Within r2SCAN, Ir2Pd4Ge in P4/mmm is found to have a formation energy of -0.02 eV atom⁻¹.
BiBr2I in P63/mmc was studied in PBEsol, where its formation energy equals -0.34 eV atom⁻¹.
CaZrO in P-3m1 was studied in r2SCAN, where its formation energy equals -1.89 eV atom⁻¹.
Within r2SCAN, Ti5Zn2Al in I4/mmm is found to have a formation energy of -0.27 eV atom⁻¹.
Within HSE06, InGeSe3 in R-3 is found to have a formation energy of -0.49 eV atom⁻¹.
Pd8PtSb2 in C2/m was studied in r2SCAN, where its formation energy equals -0.28 eV atom⁻¹.
MnFe3In4O12 in Pmmn was studied in r²SCAN+U, where its formation energy equals -1.86 eV atom⁻¹.
TaMnRh6 in P4/mmm was studied in r2SCAN, where its formation energy equals -0.43 eV atom⁻¹.
Within revTPSS, FePdAs in P4/nmm (remark: doubtful: it includes the strain energy of another functional's geometry) is found to have a formation energy of -0.18 eV atom⁻¹.
Y2InP in R-3m was studied in r²SCAN+rVV10, where its formation energy equals -1.18 eV atom⁻¹.
MgLa2SiO6 in R-3 was studied in LDA (remark: doubtful: it includes the strain energy of another functional's geometry), where its formation energy equals -3.53 eV atom⁻¹.
Within HSE06, ordered In0.4Al0.6P0.6Sb0.4 in R3m is found to have a formation energy of -0.35 eV atom⁻¹.
Within r²SCAN+rVV10, C11H10Cl4N2Pd in P-1 is found to have a formation energy of -0.16 eV atom⁻¹.
An isolated sheet of ordered GeS0.25Se0.75 in Cmc21 (layer number N = 1) was studied in r²SCAN+rVV10 (remark: doubtful: it relaxed to a cell whose proportions differ from the given one's by over 8%), where its formation energy equals -0.11 eV atom⁻¹.
Within GAM, CsTl2TaSe4 in I-42m is found to have a formation energy of -0.66 eV atom⁻¹.
Within r²SCAN+rVV10, C7H14ClN10O6Pr in P-1 is found to have a formation energy of -0.58 eV atom⁻¹.